Computed values

When hole transport in LiScO₂ (I4₁/amd, No. 141) is calculated with r2SCAN + spin-orbit coupling, the Seebeck coefficient at 900 K (doping 1e+18 per cm³) is 873 μV/K, the Seebeck coefficient at 900 K (doping 1e+19 per cm³) is 675 μV/K, the Seebeck coefficient at 900 K (doping 1e+20 per cm³) is 476 μV/K and the Seebeck coefficient at 900 K (doping 1e+21 per cm³) is 281 μV/K.

We ran r2SCAN on the (100) surface of NbW4Mo (C2/m) (11.7 Å film) and found that its density of states within about 0.2 eV of the Fermi level is 0.614 states/eV per atom.

When B3AsO6 (C2/c) is calculated with r2SCAN shifted to the HSE06 gap, the onset of direct absorption at 1 per μm is 6.18 eV, the theoretical onset above band gap is 0.47 eV, the onset of direct absorption at 10 per μm is 6.33 eV, the direct absorption at 589 nm is 0.00 per μm and the efficiency of an ideal solar cell 0.5 μm thick by direct absorption is 0.0 %.

When amorphous Ta₂O₅–La₂O₃ (88 mol% Ta₂O₅, 12 mol% La₂O₃) is calculated with r2SCAN+rVV10 (remark: a learned potential made the glass), the Cahill-Pohl minimum thermal conductivity at 300 K is 0.71 W/(m K), the Cahill-Pohl minimum thermal conductivity at high temperature is 0.76 W/(m K), the longitudinal speed of sound is 3.85 km/s and the transverse speed of sound is 2.12 km/s.

When Ba₆P₂N (P2₁/c, No. 14) is calculated with r2SCAN+rVV10, the gap slope with pressure is 7.4 meV/GPa, the theoretical gap slope with log volume is -0.19 eV, the theoretical least direct gap slope with log volume is -0.07 eV, the log moment slope with log volume is 0.00 and the hydrostatic bulk modulus is 25.1 GPa.

When MnSn₂Te₃ (Pnma, No. 62) is calculated with r2SCAN, the mean field temperature is 171 K, the Curie Weiss temperature is -209 K and the magnon bandwidth is 19 meV.

We ran r2SCAN on BaAl2O4 (P6322) (+1.5% uniaxial strain along [1-100]) (remark: without LO-TO splitting) and found that its highest zone-center phonon is 974 cm-1.

When Sr₂CoNpO₆ (P2₁/c, No. 14) is calculated with HSE06, the theoretical band gap is 3.05 eV.